HSE06 hybrid DFT gives holes trapped by the film itself in melt-quenched amorphous ZrSiO$_{4}$ (remark: this method missed its lab check; a learned potential made the glass) a standard deviation over sites of the vertical charge transition level above the VBM, charge +1 to 0 of 0.25 eV.
r2SCAN+U gives TiCr$_{2}$BiO$_{8}$ in Cmmm, No. 65 a volume-normalised absorption cross-section of a small spherical particle in water over 400–700 nm of 6.2 μm²/μm³ and a volume-normalised absorption cross-section of a small spherical particle in water over 700–1350 nm of 3.0 μm²/μm³.
r2SCAN meta-GGA predicts that Pd$_{4}$VZr$_{2}$As$_{4}$ in Pm, No. 6 has a logarithmic volume derivative of the magnetic moment of 2.07 and an inverse volume compressibility of 129 GPa.
r2SCAN meta-GGA gives NpMn2Si2 in I4/mmm a real relative permittivity (n² − k²) at 633 nm of 3.2 and an imaginary part of the dielectric constant at a wavelength of 633 nm of 21.
r2SCAN+rVV10 predicts that UOAt in P4/nmm, No. 129 has an average QTAIM atomic volume of U of 21.0 Å3, an average QTAIM atomic volume of O of 12.4 Å3 and an average QTAIM atomic volume of At of 45.5 Å3.
r2SCAN with spin–orbit coupling predicts that n-type carriers in In$_{2}$Zn$_{2}$S$_{5}$ in P6$_{3}$mc, No. 186 (remark: The undoped crystal's own electrons and holes change the coefficient by 10 μV/K or more up to 10¹⁸ per cm³ at 600 K and up to 10¹⁹ at 900 K, and the second set's often at heavier doping and lower temperature too. Those values hang on the gap, and on giving electrons and holes the same relaxation time. r2SCAN usually makes a gap too narrow. HSE06 gives these bands a gap of 0.85 eV) has a Seebeck coefficient (1e+18 cm⁻³ doping, 900 K) of -138 μV/K, a Seebeck coefficient (1e+19 cm⁻³ doping, 900 K) of -195 μV/K and a Seebeck coefficient (1e+20 cm⁻³ doping, 900 K) of -92 μV/K.
r2SCAN+rVV10 gives Pm-3m MgAg(110) on Cmc21 Ag2GeS3(100) (remark: this method failed a lab check: work of separation) a work of separation per unit area of 0.94 J/m^2.
DFT (PBEsol) gives AlGaHgS$_{3}$Se in P1, No. 1 ((010) plane strained biaxially by -3%) a lowest optical-branch frequency at the BZ center (negative for an imaginary mode) of 51.48 cm-1, a mean electronic dielectric constant ε$_{∞}$ of 7.148 and a n$_{avg}$ (long-wavelength limit, mean over directions) of 2.674.
r2SCAN+U+rVV10 predicts that Sn$_{2}$MnSrBr$_{8}$ in P2/m, No. 10 has a hole effective mass at 19° from [101] of 0.47 mₑ, a hole effective mass at 22° from [10$\bar{1}$] of 1.7 mₑ and a hole mass along the b-axis of 4.9 mₑ.
HSE06 with spin–orbit coupling predicts that valence-band holes in AlCs$_{3}$Ge$_{2}$O$_{7}$ in C2/c, No. 15 (remark: The holes are so heavy that they may hop rather than move in bands, which the calculation assumes) has a Seebeck coefficient (1e+18 cm⁻³ doping, 300 K) of 774 μV/K, a Seebeck coefficient (1e+19 cm⁻³ doping, 300 K) of 576 μV/K, a Seebeck coefficient (1e+20 cm⁻³ doping, 300 K) of 377 μV/K and a Seebeck coefficient (1e+21 cm⁻³ doping, 300 K) of 174 μV/K.
r2SCAN shifted to the HSE06 gap predicts that K3YV2O8 in P-3m1 has a direct absorption onset at α = 1 μm⁻¹ of 5.10 eV, a calculated onset–gap separation (E$_{onset}$ − E$_{gap}$) of 0.12 eV, a direct absorption onset at α = 10 μm⁻¹ of 5.40 eV, a 589 nm absorption coefficient due to k-conserving transitions of 0.00 per μm and an ideal solar cell efficiency for a 0.5 μm thick absorber with direct absorption only of 0.0 %.
r2SCAN+U gives MnAgLi$_{2}$Cl$_{6}$ in P1, No. 1 an average QTAIM atomic volume of Li of 3.8 Å3, an average QTAIM atomic volume of Ag of 17.3 Å3, an average QTAIM atomic volume of Mn of 10.6 Å3 and an average QTAIM atomic volume of Cl of 28.8 Å3.